Computed values

crystal & space group & system & method & remark & result \\
\hline
LiO3Ta & Pnma, No. 62 & electron transport & r2SCAN + SOC & - & Seebeck coefficient at 900 K and a carrier concentration of 1e+18 cm⁻³ -655 μV K⁻¹; Seebeck coefficient at 900 K and a carrier concentration of 1e+19 cm⁻³ -457 μV K⁻¹; Seebeck coefficient at 900 K and a carrier concentration of 1e+20 cm⁻³ -263 μV K⁻¹; Seebeck coefficient at 900 K and a carrier concentration of 1e+21 cm⁻³ -102 μV K⁻¹ \\
α-quartz-type AsGaO4 & - & electron transport & r2SCAN + SOC & - & Seebeck coefficient at 900 K and a carrier concentration of 1e+18 cm⁻³ -529 μV K⁻¹; Seebeck coefficient at 900 K and a carrier concentration of 1e+19 cm⁻³ -332 μV K⁻¹; Seebeck coefficient at 900 K and a carrier concentration of 1e+20 cm⁻³ -152 μV K⁻¹ \\
Cs2O12SrV4 & P4/mmm, No. 123 & electron transport & HSE06 + SOC & - & Seebeck coefficient at 900 K and a carrier concentration of 1e+18 cm⁻³ -770 μV K⁻¹; Seebeck coefficient at 900 K and a carrier concentration of 1e+19 cm⁻³ -571 μV K⁻¹; Seebeck coefficient at 900 K and a carrier concentration of 1e+20 cm⁻³ -374 μV K⁻¹; Seebeck coefficient at 900 K and a carrier concentration of 1e+21 cm⁻³ -184 μV K⁻¹ \\
Ba2O8Ti3 & C2/m, No. 12 & electron transport & r2SCAN + SOC & - & Seebeck coefficient at 900 K and a carrier concentration of 1e+18 cm⁻³ -812 μV K⁻¹; Seebeck coefficient at 900 K and a carrier concentration of 1e+19 cm⁻³ -613 μV K⁻¹; Seebeck coefficient at 900 K and a carrier concentration of 1e+20 cm⁻³ -415 μV K⁻¹; Seebeck coefficient at 900 K and a carrier concentration of 1e+21 cm⁻³ -218 μV K⁻¹ \\
K4GeO4 & P-1 & electrons & r2SCAN + SOC & - & Seebeck coefficient at 900 K and a carrier concentration of 1e+18 cm⁻³ -538 μV K⁻¹; Seebeck coefficient at 900 K and a carrier concentration of 1e+19 cm⁻³ -342 μV K⁻¹; Seebeck coefficient at 900 K and a carrier concentration of 1e+20 cm⁻³ -159 μV K⁻¹ \\
O6SrV2 & C222, No. 21 & p-type transport & r2SCAN + SOC & The holes are so heavy that they may hop rather than move in bands, which the calculation assumes & Seebeck coefficient at 900 K and a carrier concentration of 1e+18 cm⁻³ 835 μV K⁻¹; Seebeck coefficient at 900 K and a carrier concentration of 1e+19 cm⁻³ 637 μV K⁻¹; Seebeck coefficient at 900 K and a carrier concentration of 1e+20 cm⁻³ 439 μV K⁻¹; Seebeck coefficient at 900 K and a carrier concentration of 1e+21 cm⁻³ 242 μV K⁻¹ \\
KNa3O5W & C2/m, No. 12 & electron transport & r2SCAN + SOC & The electrons are so heavy that they may hop rather than move in bands, which the calculation assumes & Seebeck coefficient at 900 K and a carrier concentration of 1e+18 cm⁻³ -823 μV K⁻¹; Seebeck coefficient at 900 K and a carrier concentration of 1e+19 cm⁻³ -625 μV K⁻¹; Seebeck coefficient at 900 K and a carrier concentration of 1e+20 cm⁻³ -426 μV K⁻¹; Seebeck coefficient at 900 K and a carrier concentration of 1e+21 cm⁻³ -226 μV K⁻¹ \\
Ag2SiTe3 & Cmc2_1, No. 36 & p-type transport & HSE06 + SOC & - & Seebeck coefficient at 900 K and a carrier concentration of 1e+18 cm⁻³ 628 μV K⁻¹; Seebeck coefficient at 900 K and a carrier concentration of 1e+19 cm⁻³ 444 μV K⁻¹; Seebeck coefficient at 900 K and a carrier concentration of 1e+20 cm⁻³ 259 μV K⁻¹; Seebeck coefficient at 900 K and a carrier concentration of 1e+21 cm⁻³ 102 μV K⁻¹ \\
RbDyS2 & R-3m & electrons & r2SCAN + SOC & - & Seebeck coefficient at 900 K and a carrier concentration of 1e+18 cm⁻³ -676 μV K⁻¹; Seebeck coefficient at 900 K and a carrier concentration of 1e+19 cm⁻³ -478 μV K⁻¹; Seebeck coefficient at 900 K and a carrier concentration of 1e+20 cm⁻³ -283 μV K⁻¹; Seebeck coefficient at 900 K and a carrier concentration of 1e+21 cm⁻³ -115 μV K⁻¹ \\
CaO8P2Ti & C2/m, No. 12 & p-type transport & HSE06 + SOC & - & Seebeck coefficient at 900 K and a carrier concentration of 1e+18 cm⁻³ 808 μV K⁻¹; Seebeck coefficient at 900 K and a carrier concentration of 1e+19 cm⁻³ 610 μV K⁻¹; Seebeck coefficient at 900 K and a carrier concentration of 1e+20 cm⁻³ 411 μV K⁻¹; Seebeck coefficient at 900 K and a carrier concentration of 1e+21 cm⁻³ 212 μV K⁻¹ \\
AlAsO6Zn2 & C2/c, No. 15 & electron transport & HSE06 + SOC & - & Seebeck coefficient at 900 K and a carrier concentration of 1e+18 cm⁻³ -494 μV K⁻¹; Seebeck coefficient at 900 K and a carrier concentration of 1e+19 cm⁻³ -299 μV K⁻¹; Seebeck coefficient at 900 K and a carrier concentration of 1e+20 cm⁻³ -126 μV K⁻¹ \\
tetragonal Na3PS4 & P-42_1c, No. 114 & p-type transport & HSE06 + SOC & - & Seebeck coefficient at 900 K and a carrier concentration of 1e+18 cm⁻³ 753 μV K⁻¹; Seebeck coefficient at 900 K and a carrier concentration of 1e+19 cm⁻³ 555 μV K⁻¹; Seebeck coefficient at 900 K and a carrier concentration of 1e+20 cm⁻³ 358 μV K⁻¹; Seebeck coefficient at 900 K and a carrier concentration of 1e+21 cm⁻³ 168 μV K⁻¹ \\